According to r2SCAN meta-GGA, N incorporated on Ge or Si sites at the boundary between the Ge layer and the underlying Si(111) (1.95 x 10^14 cm^-2) (remark: another sort of site lies lower) has a segregation energy (from the interior of Si) of -0.08 eV, a segregation energy (from the interior of Ge) of -0.58 eV and a partition energy (inside Ge less inside Si) of 0.50 eV.
According to r2SCAN meta-GGA, amorphous Ta₅₂Mo₃₈Ni₁₀ (remark: a learned potential made the glass; some cells are partly ordered; not converged) has a thermopower at 300 K of 2.6 μV/K.
At the r2SCAN + spin-orbit coupling level, conduction electrons in ZrSnO₄ (I4₁/a, tetragonal) shows a Seebeck coefficient at 900 K (doping 1e+18 per cm³) of -568 μV/K, a Seebeck coefficient at 900 K (doping 1e+19 per cm³) of -371 μV/K, a Seebeck coefficient at 900 K (doping 1e+20 per cm³) of -192 μV/K and a Seebeck coefficient at 900 K (doping 1e+21 per cm³) of -104 μV/K.
According to HSE06 hybrid DFT, ordered CsK₀.₅Na₀.₅Se (Ibam, orthorhombic) has a calculated band gap of 3.1 eV.
At the r2SCAN meta-GGA level, Zr₃Cu₂Al (P4/mmm, tetragonal) shows a density of 6.61 g/cm³.
At the r2SCAN meta-GGA level, monoclinic HfO2 (P21/c) (at 300 K) shows a cubic forces at classical thermal displacements percent of harmonic of 12, a four phonon percent of heat carrying phonons scattering of 3 and a tunnelling percent of conductivity of 3.
At the DFT-LDA level, L12 Ni₃Sn (Pm3̄m, cubic) (uniaxial strain ε = +2.4% along [001]) (remark: doubtful: the average over energy may be far from the value at the Fermi level itself, and can even change the other way) shows a density of states within about 0.2 eV of the Fermi level of 0.698 states/eV per atom.
At the r2SCAN meta-GGA level, ZrFeNiSi₂ (I4̄m2, tetragonal) shows a reflectance (450 nm) of 43 %, a reflectance (550 nm) of 46 %, a reflectance (633 nm) of 48 % and a reflectance (650 nm) of 48 %.
According to r2SCAN meta-GGA, Sc₃RhS₆ (R3̄, rhombohedral) has an energy of formation of -1.7 eV per atom.
According to HSE06 hybrid DFT, SrMoF6 (P312) has a sizes of the largest moments within atomic spheres (Mo) of 1.12 μB.
At the r2SCAN meta-GGA level, Er₂(C₂O₄)(HPO₃)₂·4H₂O (P1̄, triclinic) shows a shear modulus of 27.0 GPa, a Young's modulus of 69.0 GPa, a Poisson ratio of 0.28, a density of 3.58 g/cm³, a hydrostatic bulk modulus of 45.6 GPa and a universal anisotropy index of 1.9.
According to r2SCAN meta-GGA, AgGaCr₂O₈ (P3̄, trigonal) has a field gradient Vzz (Cr) of -0.143 ×10²¹ V/m², a field gradient's asymmetry (Cr) of 0.00, a quadrupole coupling size (Cr) of 0.518 MHz and a highest NQR line (Cr) of 0.259 MHz.
According to r2SCAN meta-GGA, Cd₃Zn₃S₄Se₂ (P3m1, trigonal) has an energy of formation of -0.8 eV per atom.
At the OFR2 level, Si₄Ge₃C (P4̄3m, cubic) shows a density of states within about 0.4 eV of the Fermi level of 0.088 states/eV per atom and an energy of mixing from SiC and SiGe in the F-43m structure of 254.5 meV/atom.
According to r2SCAN+U, Bi₃CoO₇ (Ama2, orthorhombic) (T = 600 K) has a lattice thermal conductivity within one 100 nm grain (a) of 1.6 W/(m K), a lattice thermal conductivity within one 100 nm grain (b) of 1.2 W/(m K) and a lattice thermal conductivity within one 100 nm grain (c) of 0.97 W/(m K).
At the MS-PBEl level, In₃BSb₄ (I4̄2m, tetragonal) shows a calculated band gap of 0.0 eV.